Task: estimate the r2SCAN+D4 result for MoSb3 (space group No. 64).
Answer: magnetization M 0.00 μ_B/atom